r2SCAN gives TiNiB3 [Cmcm] a T_Curie of 73 K, a magnetic transition temperature (MFA) of 103 K, a Curie–Weiss temperature of 103 K and a bandwidth of spin-wave excitations of 251 meV.
r2SCAN+U predicts that Rb2V3O8 [P4bm] has a T_Curie of 0.89 K, a magnetic transition temperature (MFA) of 1.6 K, a Curie–Weiss temperature of 1.6 K, a bandwidth of spin-wave excitations of 1.7 meV, a spin-wave stiffness constant D of 2.5 meV Å² and an exchange constant A of 0.00 pJ/m.
r2SCAN predicts that MgFeAl4 [Pmma] has a T_Curie of 156 K, a magnetic transition temperature (MFA) of 326 K, a Curie–Weiss temperature of 326 K and a bandwidth of spin-wave excitations of 406 meV.
r2SCAN gives Cu3MgFe2O8 [R-3m] a T_Curie of 746 K, a magnetic transition temperature (MFA) of 873 K, a Curie–Weiss temperature of 873 K and a bandwidth of spin-wave excitations of 223 meV.